First-principles data

formula	space group	functional	result
V₂Pd₃Zn	P4/mmm, no. 123	SOGGA11	E_form -0.35 eV per atom
SrMg₂GeSi	I4mm, no. 107	DFT-r2SCAN	zz component of the Sr electric-field-gradient tensor in its principal axis system 2.21 ×10²¹ V/m²; Sr quadrupolar asymmetry parameter ηQ 0.00; absolute value of eQV_zz/h at the strontium nucleus 16.3 MHz; frequency of the uppermost Sr NQR line 2.71 MHz; zz component of the Mg electric-field-gradient tensor in its principal axis system 0.32 ×10²¹ V/m²; Mg quadrupolar asymmetry parameter ηQ 0.88
LiF(100) grown on LaBr₃(101̄1)	-	r2SCAN+rVV10	interface separation energy 0.184 J/m^2; shortest interfacial contact distance 2.32 angstrom; interface dipole Δ -1.79 eV
Y2MnS4	Cmc21	DFT-r2SCAN	magnetization M 0.00 μB per atom